| crystal | symmetry | theory | remark | result |
|---|---|---|---|---|
| Ta5Ge3 | I4/mcm, tetragonal | HSEsol | - | unit-cell volume (Z = 4) 516.2 Å³ |
| hexagonal close-packed Al | - | PBEsol | - | volume of the conventional unit cell 32.63 Å³; number of atoms in the cell 2 |
| Sr2Zn3P2O14Te2 | P21/c, monoclinic | r2SCANh | - | volume of the unit cell 624.2 Å³; number of formula units Z 2 |
| InRhRuSc | F-43m, cubic | r²SCAN | - | unit cell volume (16 atoms) 261.9 Å³; volume per atom 16.37 Å³ |
| Ru3Ti2Zr | P4/mmm, tetragonal | r²SCAN | - | cell volume V 92.29 Å³; number of formula units Z 1; volume per atom 15.38 Å³ |
| CdMoTa2 | Fm-3m, cubic | PBEsol | - | volume of the unit cell 277.3 Å³; number of atoms in the cell 16; volume per atom 17.33 Å³ |
| Ca3BN3 | P4/mmm, tetragonal | r²SCAN | - | volume of the unit cell 102.1 Å³; number of formula units Z 1 |
| ReMo2Ta2Hf | P4/mmm, tetragonal | PBE | - | unit-cell volume 102.8 Å³; number of formula units Z 1; volume per atom 17.13 Å³ |
| Cu6Hf16Y2Ca10BaTe12Se | P4/mmm, tetragonal | r²SCAN | - | unit cell volume (Z = 1) 1251 Å³ |
| ZnV4GaC2 | P-6m2 | HSE06 | - | cell volume V (Z = 1) 93.41 Å³ |
| Ti11GeSi4 | I422, tetragonal | r²SCAN | - | volume of the unit cell (Z = 6) 1507 Å³ |
| Ti4Si3Ge | Cm, monoclinic | PET-MAD-S 1.6 (machine-learned potential) | - | unit-cell volume 241.6 Å³; number of formula units Z 2 |
| TaNb2N3 | Cm | PBE | - | volume of the conventional unit cell 262.7 Å³; number of atoms in the cell 24 |
| PaPt5Si | P4/mmm | r²SCAN | - | volume of the conventional unit cell 118.4 Å³; number of formula units Z 1; volume per atom 16.92 Å³ |
| AlInAsSb | P3m1, trigonal | LDA | - | cell volume (4 atoms) 112.8 Å³; volume per atom 28.21 Å³ |
| Hg3CdSTe3 | Amm2, orthorhombic | PBEsol | - | unit cell volume 511.2 Å³; number of formula units Z 2 |
| MoCr2Ge | Ama2 | r²SCAN | - | cell volume (Z = 4) 216.8 Å³ |
| AlAgRu4Mo2 | R-3m, rhombohedral | HSE06 | - | cell volume V (hexagonal axes) 341.6 Å³; number of formula units Z 3 |
| wurtzite AlAs | P63mc | PBEsol | doubtful | conventional cell volume 91.68 Å³; number of atoms in the cell 4 |
| Cd3SSeTe | P3m1, trigonal | r²SCAN | - | cell volume (Z = 1) 177.1 Å³ |
| ZnMg3 | Cmcm, orthorhombic | r²SCAN | - | unit cell volume 319.7 Å³; number of formula units Z 4 |
| MgZn3Se4 | P-43m | PBEsol | - | volume of the unit cell 186.5 Å³; number of formula units Z 1 |
| B2 MnNi | - | PBEsol | - | cell volume (2 atoms) 23.62 Å³ |
| Pb3C2Ge | P3m1 | rev-vdW-DF2 | - | unit cell volume (12 atoms) 275.3 Å³ |